Calculated properties

Task: estimate the AM05 result for MgZnSiS₄ (space group Imma) (remark: doubtful: it includes the strain energy of another functional's geometry).
Answer: energy of mixing from Mg2SiS4 and Zn2SiS4 in the Fd-3m structure 4.596 meV/atom